Q: What does PBEsol give for the (1 1 0) surface plane of InCu3O2 in Cmce (thickness t = 4.6 Å)?
A: The E_surf is 0.42 J/m2.

Task: estimate the r2SCAN with HSE06 band edges result for a W-for-Sb substitution (WSb) in ordoñezite (zinc antimonate) (remark: further charges may be stable).
Answer: emission FWHM at 300 K for hole capture in charge state 0 0.58 eV

Q: What does PET-OMat-S (machine-learned potential) give for PdNi2In in P4/mmm (remark: without LO-TO splitting)?
A: The ω_max(Γ) is 228 cm-1.

Q: What does r2SCAN with HSE06 band edges give for a C-for-O substitution (CO) in rutile germanium(IV) oxide in P42/mnm (remark: further charges may be stable)?
A: The zero-phonon line (ZPL) for hole capture at q = -1 is 2.20 eV, the relaxation energy E_rel (hole capture, initial charge -1) is 0.81 eV, the mean phonon energy ħω for hole capture at q = -1 is 70 meV, the Huang–Rhys factor S (lower bound, hole capture, q = -1) is 11.4, the crossing-point barrier for nonradiative multiphonon hole capture by the center in charge state -1 is 0.60 eV and the peak photon energy emitted if hole capture by the -1 charge state is radiative is 1.40 eV.

Task: estimate the r2SCAN result for Zn2Ta2O7 in P-1.
Answer: total magnetic moment per atom 0.00 μB per atom

Q: What does r2SCAN give for MnP4 in Cc?
A: The CBM shift per unit temperature at 300 K excluding lattice expansion is -0.27 meV/K, the conduction band edge shift due to zero-point motion in a fixed cell is -79 meV and the conduction band edge shift at 300 K (fixed lattice) is -122 meV.

Q: What does HSE06 + SOC give for ZrSnTe4 in Cmc21?
A: The relaxation-time-normalized electrical conductivity of the undoped crystal parallel to the a axis at 300 K is 0.00011 ×10¹⁸ per Ω m s, the relaxation-time-normalized electrical conductivity of the undoped crystal parallel to the a axis at 600 K is 0.038 ×10¹⁸ per Ω m s, the relaxation-time-normalized electrical conductivity of the undoped crystal parallel to the a axis at 900 K is 0.35 ×10¹⁸ per Ω m s, the undoped electrical conductivity over relaxation time along the b axis at 300 K is 5.7e-05 ×10¹⁸ per Ω m s, the undoped electrical conductivity over relaxation time along the b axis at 600 K is 0.019 ×10¹⁸ per Ω m s and the undoped electrical conductivity over relaxation time along the b axis at 900 K is 0.17 ×10¹⁸ per Ω m s.

Q: What does r2SCAN+rVV10 and r2SCAN give for WMo3S8 in P-6m2?
A: The max. thickness-shear k² is 0.0 %, the maximum effective transverse piezoelectric coefficient e_31,f is 0.06 C/m² and the maximum piezoelectric energy-harvesting figure of merit (FOM) is 0 GPa.

Q: What does r2SCAN+rVV10 give for IrBi3 in Im-3?
A: The bulk modulus K is 90 GPa.

Task: estimate the r2SCAN+U result for Ag2Ni2F7 in Fd-3m.
Answer: total magnetic moment per atom 0.27 μB per atom

Task: estimate the Stillinger-Weber (force field) result for Cd5HgSe4Te2 in P3m1 (under uniaxial strain of +3% in the [11-20] direction) (remark: without LO-TO splitting).
Answer: ω_max(Γ) 248 cm-1

Task: estimate the r2SCAN+U result for NiPdV2O8 in P-3m1 (600 K).
Answer: wavenumber below which vibrational modes carry 50% of the heat current 80 cm-1 and wavenumber below which vibrational modes carry 90% of the heat current 278 cm-1

Task: estimate the r2SCAN result for the (131) surface of ThAuAl2 in Cmcm.
Answer: work function 3.93 eV

Task: estimate the PET-OMat-S (machine-learned potential) result for Cs3AgMoWO8 in P3m1.
Answer: average volume per atom 21.8 Å^3/atom

Q: What does HSE06 give for a Cu-on-Nb antisite defect (CuNb) in CuNbS3 in Pnma (remark: further charges may be stable)?
A: The (+/0) thermodynamic transition level above the valence band edge is 0.24 eV, the (+/0) thermodynamic transition level below the conduction band edge is 0.78 eV, the (0/2−) thermodynamic transition level above the valence band edge is 0.89 eV, the (0/2−) thermodynamic transition level below the conduction band edge is 0.13 eV, the (2−/3−) thermodynamic transition level above the valence band edge is 0.90 eV and the (2−/3−) thermodynamic transition level below the conduction band edge is 0.11 eV.

Task: estimate the r2SCAN+rVV10 result for PtInS4 in R-3m.
Answer: theoretical density 5.96 g/cm³, energy above the convex hull of competing phases 191 meV per atom, atomisation energy per atom 3.87 eV/atom and DOS at E_F 0.60 per eV per atom